{"formula": "lithium thioindate (LiInS2)", "sg": "R-3m, no. 166", "xc": "MACE-MPA-0 (machine-learned potential)", "volume of the unit cell (hexagonal axes) [Å³]": 228.2, "number of formula units Z": 3, "volume per atom [Å³]": 19.02}
{"formula": "Cu2NiPb", "sg": "Fm-3m, no. 225", "xc": "optB88-vdW", "volume of the unit cell (16 atoms) [Å³]": 242.5}